Computed values

Compound  Space group  Functional  Result
CaRhSn2  Cmcm  r²SCAN  cell volume 355.4 Å³; number of formula units Z 4
NbSnS2Se2  Cm  DFT-LDA  unit-cell volume (12 atoms) 261.1 Å³
Ir5BeGa4  P4/mmm  r²SCAN  unit cell volume (Z = 1) 132.4 Å³
Ti3Ru2Ga3  P-62m  MACE-MPA-0 (machine-learned potential)  unit cell volume (8 atoms) 123.8 Å³
ordered Mg0.25Cd0.75S0.75Se0.25  Cm  GGA-PBEsol  cell volume V 399.5 Å³; number of atoms in the cell 16; volume per atom 24.97 Å³
SrSi2  P6/mmm  GGA-PBEsol  volume of the conventional unit cell (3 atoms) 66.12 Å³
BaRuP  P2_13  r²SCAN+rVV10  unit cell volume (Z = 4) 272.9 Å³
YAgPb2S4  P2/m  MACE-MPA-0 (machine-learned potential)  unit cell volume 194.8 Å³; number of atoms in the cell 8
Ba2ZnGe  R3m  PET-OMat-S (machine-learned potential)  unit-cell volume (hexagonal axes) 468.2 Å³; number of formula units Z 3
BaAg2PtAu  I4mm  rVV10  unit cell volume 242.6 Å³; number of atoms in the cell 10
Ga3Al2P5  I-4m2  DFT-LDA  unit cell volume 396.7 Å³; number of formula units Z 2
Ag6SeF5  C2/m  r²SCAN  unit-cell volume 367.9 Å³; number of formula units Z 2